First-principles data

Co2AuTe4 [No. 227] was studied in r2SCAN, where its reflectance dip wavelength equals 560 nm and its R at the reflectance dip equals 43 %.